formula & symmetry & system & theory & result \\
\hline
tin ditelluride & P6$_{3}$mc, #186 & (0001) biaxial strain, ε = -2% & r²SCAN+rVV10 & calculated band gap 0.00 eV \\
Er$_{5}$Pt$_{3}$ & P6$_{3}$/mcm, #193 & - & r2SCAN & perceptual lightness L* 80; CIE 1976 a* coordinate 1; b* value 3; C* 3 \\
LiTiRhPb & F-43m & - & r2SCAN & volume per atom 16.1 Å³/atom \\
dicalcium cuprate & Immm, #71 & - & r2SCAN & bulk elastic modulus 125 GPa \\
Mg$_{5}$Pt$_{3}$ & I4/mcm, #140 & - & r2SCAN & formation enthalpy -0.74 eV atom⁻¹ \\
magnesium orthotellurate & R-3, #148 & - & r2SCAN & minimum Te–O interatomic distance 1.92 angstrom; minimum Mg–O interatomic distance 2.02 angstrom \\
2H-copper indium oxide & P6$_{3}$/mmc, #194 & free carriers (electrons) & HSE06 + spin-orbit coupling & Seebeck coefficient (1e+18 cm⁻³ doping, 600 K) -484 μV/K; Seebeck coefficient (1e+19 cm⁻³ doping, 600 K) -289 μV/K; Seebeck coefficient (1e+20 cm⁻³ doping, 600 K) -121 μV/K \\
SrZnGa$_{2}$Si & Imm2, #44 & - & r2SCAN & mean Sr Bader volume 18.7 Å³; mean Zn Bader volume 17.6 Å³; mean Ga Bader volume 20.2 Å³; mean Si Bader volume 23.4 Å³ \\